{"formula": "RuCoSi2", "sg": "P4/mmm", "xc": "DFT (LDA)", "density of states N(E) averaged over approximately E_F ± 0.2 eV [states/eV per atom]": 0.457, "avg. Fermi velocity v_F [10⁵ m/s]": 3.887}
{"formula": "Mo₃TiN₄ (molybdenum titanium nitride)", "sg": "Pm3̄m", "case": "on the lattice of Hf3TiN4", "xc": "DFT-r2SCAN", "remark": "doubtful", "density of states N(E) averaged over approximately E_F ± 0.2 eV [states/eV per atom]": 0.871}
{"formula": "AuAgZn2", "sg": "Fm-3m", "xc": "DFT (LDA)", "density of states N(E) averaged over approximately E_F ± 0.2 eV [states/eV per atom]": 0.229, "avg. Fermi velocity v_F [10⁵ m/s]": 14.47, "Voigt–Reuss–Hill shear modulus [GPa]": 28.66, "Young's modulus E in the Hill approximation [GPa]": 80.74, "elastic constant C11 [GPa]": 156.1, "elastic constant C12 [GPa]": 143.0}
{"formula": "Al2 C1 N1 Ti4", "sg": "P3̄m1", "xc": "WC", "density of states N(E) averaged over approximately E_F ± 0.2 eV [states/eV per atom]": 0.450}